DFT results

crystal, symmetry, functional, volume [Å³/atom]
rhombohedral Mg2TiNbO6, #146, HISS, 10.6
monoclinic Ba2U3S8, #12, r2SCAN+rVV10, 30.6